linear response in r2SCAN gives Sc2InS (R-3m) an electron-phonon coupling strength from r²SCAN with any correction for spin-orbit interaction of 0.31.